DFT results

According to r²SCAN with HSE06 band edges, interstitial Ag in 3R-silver gallium oxide (in equilibrium with the phases into which the crystal would decompose) has a ΔHf (EF = E_VBM + Eg/2) of 3.27 eV. According to r²SCAN+rVV10 with HSE06 band edges, Cd on Te's site in Mg3CdTe4 (space group P-43m) (in the growth that favours it most) has a ΔHf (EF = E_VBM + Eg/2) of 2.88 eV. At the r²SCAN+rVV10 with HSE06 band edges level, As replacing S in InGeS₃ (space group P3̄1m) (in the growth that favours it most) shows a ΔHf (EF = E_VBM + Eg/2) of 1.33 eV. According to r²SCAN+rVV10 with HSE06 band edges, F on O's site in C6H6NNaO3S (space group P21/c) (site 4e at 0.09 0.24 0.46, in equilibrium with the phases into which the crystal would decompose) has a ΔHf (EF = E_VBM + Eg/2) of 1.68 eV.